DFT results

Compound	Space group	Theory	Atomic volume [A^3/atom]
ordered In0.75Ga0.25N	P3m1	MACE-MPA-0 (machine-learned potential)	15